| Compound | Space group | Method | Remark | Result |
|---|---|---|---|---|
| Rb₂MgMnF₆ | P4/mmm | PBEsol+U | not the ground state | total spin moment per formula unit 5.0 μB |
| Cu₃SbTe | P4/nmm | r²SCAN | - | magnetic moment per formula unit 0.00 μB |
| CeIr2Sn2 | P4/nmm | TASK | other calculations of this phase find no net moment | total spin moment 0.94 μB per formula unit |
| SbFeCTe | Pmn2₁ | GGA-PBEsol | - | magnetic moment per formula unit 0.00 μB |
| MnIn₁₂ | Im3̄ | r²SCAN | other calculations of this phase find no net moment | magnetic moment 3.90 μB per formula unit |
| SmPt₂Zn₂ | P4/mmm | LDA | another spin order may be lower | magnetic moment 5.77 μB/formula unit |
| NbAuAl₂ | P4/mmm | r²SCAN | - | net magnetic moment 0.00 μB/formula unit |
| C₅H₆MnN₈ | Fdd2 | r2SCAN+rVV10 | - | magnetic moment 0.00 μB per formula unit |
| Ti₅SiSb₂ | I4/mcm | r2SCAN+rVV10 | - | total magnetic moment per formula unit 0.00 μB |
| rhombohedral samarium aluminate | - | r²SCAN | 4f moments left out | total magnetic moment 0.00 μB per formula unit |
| Sn9W4Se4S19 | P3 | HSE06+D3 | - | magnetic moment 0.00 μB per formula unit |
| Cs₂InCrI₆ | Fm3̄m | TPSS | not the ground state | total spin moment 3.0 μB per formula unit |
| W₂Fe₃Si | P6₃/mmc | r²SCAN | - | total magnetic moment 7.35 μB/formula unit |
| LaFe₄Si₄ | I4/m | r²SCAN | - | magnetic moment per formula unit 0.00 μB |
| Na₃LaSb₂ | Amm2 | r2SCAN+rVV10 | - | net moment 0.00 μB/formula unit |
| CeScSi-type GdTiGe | - | r²SCAN | - | magnetic moment 9.02 μB/formula unit |
| Na₃Sn₄S₈ | C2/m | r2SCAN+rVV10 | - | magnetic moment 0.00 μB per formula unit |
| Li3Ni2Ga3 | R-3m | r²SCAN | - | magnetic moment per formula unit 0.00 μB |
| Y₃Os₃Ga₈ | Pm3̄m | r²SCAN | - | magnetic moment 0.00 μB/formula unit |
| YFeRuB₂ | Fdd2 | r²SCAN | - | total spin moment 0.00 μB/formula unit |
| Ag₂GeS₃ | Cmc2₁ | HSEsol | - | net magnetic moment 0.00 μB per formula unit |
| V₃P₂ | P4/m | r²SCAN | - | magnetic moment 0.93 μB per formula unit |
| Ni₆IrCu | Fm3̄m | r²SCAN | - | total spin moment 4.90 μB per formula unit |
| CaGa2Ge2O8 | C2/c | r²SCAN | - | net moment 0.00 μB/formula unit |